Calculated properties

Compound; Symmetry; Case; Functional; Remark; Result
LaCuSeS; P21/c; at 300 K; DFT (r2SCAN); -; "median free path (heat carriers) 25 nm; median speed (heat carriers) 2.2 km/s; median lifetime (heat carriers) 9.7 ps"
Ta2Ni3Si Laves phase; -; -; DFT (r2SCAN); -; "permittivity at 633 nm (ε1) -0.55; permittivity at 633 nm (ε2) 23"
Hf4AgAu; P4/mmm, no. 123; -; DFT (r2SCAN); -; "plasma frequency 3.67 eV; rms Fermi velocity 5.75 ×10⁵ m/s; resistivity times mean free path 22.0 ×10⁻¹⁶ Ω m²; lowest plasma frequency 3.17 eV; highest plasma frequency 3.89 eV; resistivity times mean free path along best axis 19.1 ×10⁻¹⁶ Ω m²"
Ca2SnTe3; Immm, no. 71; -; DFT (LDA); -; "shear modulus (Hill average) 27.49 GPa; Young's modulus (Hill average) 68.80 GPa; Poisson's ratio (Hill average) 0.251; longitudinal speed of sound in a polycrystal 3.969 km/s; transverse speed of sound in a polycrystal 2.287 km/s; elastic Debye temperature 241.7 K"
Sr3CaSn4O12; Pm, no. 6; temperature: 300 K; DFT (r2SCAN); -; "median free path (heat carriers) 41 nm; median speed (heat carriers) 3.4 km/s; median lifetime (heat carriers) 11 ps"
CsAg3S2; C2/m; holes; r2SCAN + SOC; The undoped crystal's own electrons and holes change the coefficient by 10 μV/K or more up to 10¹⁸ per cm³ at 600 K and up to 10¹⁹ at 900 K, and the second set's often at heavier doping and lower temperature too. Those values, of which some even have their sign reversed, hang on the gap, and on giving electrons and holes the same relaxation time. r2SCAN usually makes a gap too narrow. HSE06 gives these bands a gap of 1.31 eV; "Seebeck coefficient at 900 K (doping 1e+18 per cm³) -2 μV/K; Seebeck coefficient at 900 K (doping 1e+19 per cm³) 480 μV/K; Seebeck coefficient at 900 K (doping 1e+20 per cm³) 320 μV/K; Seebeck coefficient at 900 K (doping 1e+21 per cm³) 134 μV/K"
ScPd5In4; P4/mmm, no. 123; neutral indium antisite on the scandium site (In_Sc), 40-atom supercell, elemental reference states; DFT (PBEsol); -; formation energy 0.65 eV
chromic anhydride; C2/c, no. 15; -; r2SCAN+rVV10; -; "elastic constant (C11) 31.7 GPa; elastic constant (C12) 4.9 GPa; elastic constant (C13) 20.1 GPa; elastic constant (C22) 23.0 GPa; elastic constant (C23) 19.9 GPa; elastic constant (C33) 87.9 GPa"
RbEr2Cu3S5; Cmcm, no. 63; -; DFT (r2SCAN); -; "mean Bader basin volume (Rb) 25.0 Å³; mean Bader basin volume (Er) 14.2 Å³; mean Bader basin volume (Cu) 13.8 Å³; mean Bader basin volume (S) 25.3 Å³"
NiGa2Cl8; C2/c; -; hybrid DFT (HSE06); -; computed least direct gap 4.44 eV
Ta3Ru4; Pnma, no. 62; -; DFT (r2SCAN); -; "plasma frequency 2.23 eV; rms Fermi velocity 2.39 ×10⁵ m/s; resistivity times mean free path 27.9 ×10⁻¹⁶ Ω m²; lowest plasma frequency 1.70 eV; highest plasma frequency 2.52 eV; resistivity times mean free path along best axis 22.2 ×10⁻¹⁶ Ω m²"
TiRhAs; F-43m, no. 216; -; DFT (r2SCAN); -; "mean on site force constant (Ti) 178 N/m; mean on site force constant (Rh) 206 N/m; mean on site force constant (As) 173 N/m"
FeGe(OH)6; P1, no. 1; -; RPBE; -; formation energy -0.98 eV per atom
Ag4SnP10; R3m, no. 160; -; DFT (r2SCAN); -; "mean Bader basin volume (Ag) 20.9 Å³; mean Bader basin volume (Sn) 22.2 Å³; mean Bader basin volume (P) 19.8 Å³"
La2PtTe; R-3m, no. 166; -; BEEF-vdW; -; lowest optical phonon at the zone centre (negative if imaginary) 79.60 cm⁻¹
ordered W0.25Mo0.75S2; P-6m2, no. 187; n-type conduction; r2SCAN + SOC; The undoped crystal's own electrons and holes change the coefficient by 10 μV/K or more up to 10¹⁸ per cm³ at 900 K, and the second set's often at heavier doping and lower temperature too. Those values hang on the gap, and on giving electrons and holes the same relaxation time. r2SCAN usually makes a gap too narrow; "Seebeck coefficient at 900 K (doping 1e+18 per cm³) -567 μV/K; Seebeck coefficient at 900 K (doping 1e+19 per cm³) -562 μV/K; Seebeck coefficient at 900 K (doping 1e+20 per cm³) -367 μV/K; Seebeck coefficient at 900 K (doping 1e+21 per cm³) -176 μV/K"
olivine-type CaMnGeO4; -; temperature: 300 K; r2SCAN+U; -; "lattice thermal conductivity 5.3 W/(m K); isotopically pure lattice thermal conductivity 5.4 W/(m K); lattice thermal conductivity in 100 nm grains 3.4 W/(m K); lattice thermal diffusivity 2.2 mm²/s; isochoric heat capacity 2.39 MJ/(m³ K); heat capacity weighted anharmonic linewidth percent of frequency 2.5"
Th2Rh5Ge2; P4/mmm, no. 123; -; DFT (r2SCAN); -; formation energy -0.92 eV per atom
Mg2TeS; I-42d; -; r2SCAN+rVV10; -; bulk modulus 49 GPa
CeRu2Ge2; I4/mmm, no. 139; -; DFT (r2SCAN); -; "reflectance (450 nm) 45 %; reflectance (550 nm) 51 %; reflectance (633 nm) 49 %; reflectance (650 nm) 49 %"
Mg3HgSSe3; Pm, no. 6; -; GLLB-SC; -; computed smallest direct gap 2.572 eV
Ca2NiGe; R3m, no. 160; -; r2SCAN+rVV10; metallic, and in good metals electrons carry most of the heat; "bulk over shear modulus 2.24; longitudinal sound speed 3.98 km/s; transverse sound speed 2.11 km/s; mean sound speed 2.35 km/s; Debye temperature 234 K; minimum lattice thermal conductivity 0.51 W/(m K)"
WMo5N3; P3m1, no. 156; neutral nitrogen monovacancy (V_N) (site 3 of 3), 36-atom supercell, elemental reference states; DFT (r2SCAN); -; formation energy 1.48 eV
YMg2Pt9; R-3m; -; DFT (r2SCAN); -; "field gradient Vzz (Y) 10.5 ×10²¹ V/m²; field gradient's asymmetry (Y) 0.00; field gradient Vzz (Mg) -0.04 ×10²¹ V/m²"
tristrontium aluminate; R3, no. 146; -; DFT (r2SCAN); -; "shear modulus 41 GPa; Young's modulus 107 GPa"
Ba2CuSbO6; I4/mmm, no. 139; -; DFT (r2SCAN); -; "quadrupole coupling size (Cu) 94.9 MHz; highest NQR line (Cu) 47.5 MHz; field gradient Vzz (Sb) -21.7 ×10²¹ V/m²; field gradient's asymmetry (Sb) 0.00; quadrupole coupling size (Sb) 285 MHz; highest NQR line (Sb) 85.5 MHz"
CaAu2Sn; P6_3/mmc, no. 194; -; DFT (r2SCAN); -; "absorption of a small sphere in water (400 to 700 nm) 26 μm²/μm³; absorption of a small sphere in water (700 to 1350 nm) 4.2 μm²/μm³"
CoPt3Ni2Si6; P4mm; Fe substituting for Ni (site 1 of 2), 1 in 8; hybrid DFT (HSE06); -; substitution energy 1.59 eV
Y3RuO6; R-3, no. 148; -; DFT (r2SCAN); -; "energy above hull 61 meV/atom; cohesive energy 6.71 eV/atom; density 5.92 g/cm³"
TaIrSi; Pnma, no. 62; -; DFT (r2SCAN); -; bulk modulus 279 GPa
half-Heusler VRuSb; F-43m; -; DFT (r2SCAN); signs depend on the cell's orientation; electrons' part of the Pockels coefficient (r41) -0.30 pm/V
Y2GeAs; Cmcm, no. 63; -; DFT (r2SCAN); -; "elastic constant (C11) 153 GPa; elastic constant (C12) 38.5 GPa; elastic constant (C13) 72.2 GPa; elastic constant (C22) 163 GPa; elastic constant (C23) 25.2 GPa; elastic constant (C33) 145 GPa"